formula & space group & functional & result & experiment \\
\hline
RbNbS3 & Cmc21, No. 36 & r2SCAN+rVV10 & crystal density 3.54 g/cc; cohesion energy 4.65 eV atom⁻¹ & - \\
YNbN2 & P63/mmc & r2SCAN+rVV10 & crystal density 7.20 g/cc; formation energy with respect to competing phases -8 meV atom⁻¹; cohesion energy 6.91 eV atom⁻¹ & - \\
Ba4Bi3 & I-43d, No. 220 & DFT (PBE) & crystal density 6.37 g/cc; formation energy with respect to competing phases 15 meV atom⁻¹; cohesion energy 3.10 eV atom⁻¹; electronic DOS g(EF) 1.09 per eV per atom & - \\
YNiTl2 & Cmcm, No. 63 & r2SCAN meta-GGA & crystal density 10.75 g/cc; cohesion energy 3.47 eV atom⁻¹; electronic DOS g(EF) 0.43 per eV per atom & - \\
Heusler Ni2NbSn & - & r2SCAN meta-GGA & crystal density 9.40 g/cc; cohesion energy 4.95 eV atom⁻¹; electronic DOS g(EF) 0.51 per eV per atom & density = 9.34 g/cm³ (AlCu2Mn type, powder, X-ray density) \\
TaRuP & Pnma, No. 62 & r2SCAN meta-GGA & crystal density 12.42 g/cc; cohesion energy 6.72 eV atom⁻¹; electronic DOS g(EF) 0.20 per eV per atom & - \\
NaLaMn2O6 & Imma & DFT (PBE) & crystal density 4.99 g/cc; formation energy with respect to competing phases 262 meV atom⁻¹; cohesion energy 5.11 eV atom⁻¹; electronic DOS g(EF) 0.16 per eV per atom & - \\
Li2SiO3 & Cmc21 & r2SCAN meta-GGA & crystal density 2.55 g/cc; formation energy with respect to competing phases -42 meV atom⁻¹; cohesion energy 5.46 eV atom⁻¹ & density = 2.52 g/cm³ (298 K) \\
Sc3Cu4Ge4 & Immm, No. 71 & r2SCAN meta-GGA & crystal density 6.52 g/cc; formation energy with respect to competing phases -35 meV atom⁻¹; cohesion energy 4.54 eV atom⁻¹; electronic DOS g(EF) 0.20 per eV per atom & - \\
RbSr2Ta3O10 & P4/mmm & r2SCAN meta-GGA & crystal density 6.78 g/cc; cohesion energy 6.72 eV atom⁻¹ & - \\
ordered KGe0.5Si0.5 & C2/c, No. 15 & r2SCAN meta-GGA & crystal density 2.32 g/cc; formation energy with respect to competing phases 13 meV atom⁻¹; cohesion energy 2.77 eV atom⁻¹ & - \\
KCuTe & P63/mmc & r2SCAN+rVV10 & crystal density 4.56 g/cc; cohesion energy 3.21 eV atom⁻¹ & - \\
Rh2TaIn & Fm-3m, No. 225 & r2SCAN meta-GGA & crystal density 12.90 g/cc; cohesion energy 5.78 eV atom⁻¹; electronic DOS g(EF) 1.00 per eV per atom & - \\
Ti4TcSi3 & I4/mcm, No. 140 & r2SCAN meta-GGA & crystal density 5.27 g/cc; formation energy with respect to competing phases 53 meV atom⁻¹; cohesion energy 5.66 eV atom⁻¹; electronic DOS g(EF) 0.61 per eV per atom & - \\
NpGa2 & P6/mmm & r2SCAN meta-GGA & crystal density 9.59 g/cc; formation energy with respect to competing phases -72 meV atom⁻¹; cohesion energy 3.89 eV atom⁻¹; electronic DOS g(EF) 0.43 per eV per atom & - \\
dilithium selenide (Li2Se) & Pnma, No. 62 & r2SCAN+D4 & crystal density 3.11 g/cc & Li2Se (Fm-3m): density = 2.91 g/cm³ \\